ZrMnNi₆ (space group P4/mmm, No. 123) by r²SCAN → real permittivity ε′ at 633 nm 3.2, Im(ε) at 633 nm 34
YZr2Ru (space group Immm) by r²SCAN → real permittivity ε′ at 633 nm 2.2, Im(ε) at 633 nm 22
Sc6BiP2Te3 (space group C2/m) by r²SCAN → real permittivity ε′ at 633 nm 6.4, Im(ε) at 633 nm 9.2
Ta8B11 (space group Imm2) by r²SCAN → real permittivity ε′ at 633 nm 3.3, Im(ε) at 633 nm 22